## MoSeS (P-6m2), fluorine replacing selenium (F<sub>Se</sub>), in the growth that favours it most
r2SCAN+rVV10 with HSE06 band edges results
remark: further charges may be stable
formation energy ΔE<sub>f</sub> with the Fermi level at the center of the bandgap: 0.90 eV

## CaAgP (P-62m), Cr on Ca's site, in the growth that favours it most
r2SCAN with HSE06 band edges results
formation energy ΔE<sub>f</sub> with the Fermi level at the center of the bandgap: 1.71 eV

## Ta<sub>9</sub>VO<sub>25</sub> (I-4), hydrogen interstitial (H<sub>i</sub>), in the growth that favours it most
r2SCAN with HSE06 band edges results
remark: further charges may be stable
formation energy ΔE<sub>f</sub> with the Fermi level at the center of the bandgap: -0.43 eV

## Ca<sub>3</sub>SbBO<sub>3</sub> (P6<sub>3</sub>/mmc), hydrogen interstitial (H<sub>i</sub>), in the growth that favours it most
r2SCAN with HSE06 band edges results
formation energy ΔE<sub>f</sub> with the Fermi level at the center of the bandgap: 1.47 eV

## SrNiF6 (R-3m), Li on Sr's site, in the growth that favours it most
r2SCAN with HSE06 band edges results
formation energy ΔE<sub>f</sub> with the Fermi level at the center of the bandgap: 2.29 eV

## RbNaS (P4/nmm), Cl on S's site, in the growth that favours it most
r2SCAN+rVV10 with HSE06 band edges results
remark: further charges may be stable
formation energy ΔE<sub>f</sub> with the Fermi level at the center of the bandgap: -0.31 eV

## BaAl(BO<sub>3</sub>)F<sub>2</sub> (P-62c), fluorine monovacancy (V<sub>F</sub>), in the growth that favours it most
r2SCAN with HSE06 band edges results
remark: further charges may be stable
formation energy ΔE<sub>f</sub> with the Fermi level at the center of the bandgap: -0.03 eV

## LiAl(NH<sub>2</sub>)<sub>4</sub> (P2<sub>1</sub>/c), oxygen replacing nitrogen (O<sub>N</sub>), site 4e at 0.31 0.24 0.02, in equilibrium with the phases into which the crystal would decompose
r2SCAN+rVV10 with HSE06 band edges results
remark: further charges may be stable
formation energy ΔE<sub>f</sub> with the Fermi level at the center of the bandgap: 0.86 eV

## chalcopyrite ZnGeP<sub>2</sub> (I-42d), antimony replacing germanium (Sb<sub>Ge</sub>), in the growth that favours it most
r2SCAN with HSE06 band edges results
formation energy ΔE<sub>f</sub> with the Fermi level at the center of the bandgap: 1.30 eV

## CaGa<sub>2</sub>As<sub>2</sub> (P6<sub>3</sub>/mmc), silicon replacing arsenic (Si<sub>As</sub>), in the growth that favours it most
r2SCAN with HSE06 band edges results
formation energy ΔE<sub>f</sub> with the Fermi level at the center of the bandgap: -0.06 eV

## CdAs<sub>2</sub> (I4<sub>1</sub>22), nitrogen replacing arsenic (N<sub>As</sub>), in the growth that favours it most
r2SCAN+rVV10 with HSE06 band edges results
formation energy ΔE<sub>f</sub> with the Fermi level at the center of the bandgap: 2.54 eV

## BaHI3O9 (P21/c), interstitial H, in equilibrium with the phases into which the crystal would decompose
r2SCAN with HSE06 band edges results
formation energy ΔE<sub>f</sub> with the Fermi level at the center of the bandgap: 1.02 eV

## BiSnSbO<sub>6</sub> (P312), bismuth monovacancy (V<sub>Bi</sub>), in the growth that favours it most
r2SCAN with HSE06 band edges results
formation energy ΔE<sub>f</sub> with the Fermi level at the center of the bandgap: 2.91 eV

## YBS<sub>3</sub>O<sub>12</sub> (C2/c), hydrogen interstitial (H<sub>i</sub>), in the growth that favours it most
r2SCAN with HSE06 band edges results
formation energy ΔE<sub>f</sub> with the Fermi level at the center of the bandgap: 1.64 eV

## AgO<sub>5</sub>PSn (C2/c), silver vacancy (VAg), μ<sub>i</sub> fixed by the host's decomposition phases
r2SCAN with HSE06 band edges results
remark: further charges may be stable
formation energy ΔE<sub>f</sub> with the Fermi level at the center of the bandgap: 0.28 eV

## Lu<sub>2</sub>Ge<sub>2</sub>O<sub>7</sub> (P-1), lutetium monovacancy (V<sub>Lu</sub>), site 2i at 0.23 0.45 0.24, in the growth that favours it most
r2SCAN with HSE06 band edges results
remark: further charges may be stable
formation energy ΔE<sub>f</sub> with the Fermi level at the center of the bandgap: 2.54 eV

## B4 MgSe, native magnesium interstitial (Mg<sub>i</sub>), in the growth that favours it most
r2SCAN+rVV10 with HSE06 band edges results
remark: further charges may be stable
formation energy ΔE<sub>f</sub> with the Fermi level at the center of the bandgap: 0.21 eV

## scheelite-type LuVO<sub>4</sub>, lutetium monovacancy (v<sub>Lu</sub>), in the growth that favours it most
r2SCAN with HSE06 band edges results
remark: further charges may be stable
formation energy ΔE<sub>f</sub> with the Fermi level at the center of the bandgap: 3.53 eV

## Zn<sub>4</sub>V<sub>2</sub>O<sub>9</sub> (P2<sub>1</sub>), native oxygen interstitial (O<sub>i</sub>), in the growth that favours it most
r2SCAN with HSE06 band edges results
formation energy ΔE<sub>f</sub> with the Fermi level at the center of the bandgap: 2.44 eV

## LaNb<sub>7</sub>O<sub>12</sub> (P2<sub>1</sub>/c), hydrogen interstitial (H<sub>i</sub>), in the growth that favours it most
r2SCAN with HSE06 band edges results
formation energy ΔE<sub>f</sub> with the Fermi level at the center of the bandgap: 0.09 eV

## alpha-TiNI (Pmmn), Ti vacancy, in equilibrium with the phases into which the crystal would decompose
r2SCAN+rVV10 with HSE06 band edges results
remark: further charges may be stable
formation energy ΔE<sub>f</sub> with the Fermi level at the center of the bandgap: 3.56 eV

## delafossite LaCuO<sub>2</sub>, native copper interstitial (Cu<sub>i</sub>), in the growth that favours it most
r2SCAN with HSE06 band edges results
remark: further charges may be stable
formation energy ΔE<sub>f</sub> with the Fermi level at the center of the bandgap: 1.42 eV

## LaVO4 (P21/c), O vacancy, site 4e at 0.39 0.22 0.12, in the growth that favours it most
r2SCAN with HSE06 band edges results
remark: further charges may be stable
formation energy ΔE<sub>f</sub> with the Fermi level at the center of the bandgap: -0.57 eV

## LiTiF<sub>5</sub> (C2/c), oxygen replacing fluorine (O<sub>F</sub>), site 4e at 0 0.93 0.25, in the growth that favours it most
r2SCAN with HSE06 band edges results
remark: further charges may be stable
formation energy ΔE<sub>f</sub> with the Fermi level at the center of the bandgap: 1.49 eV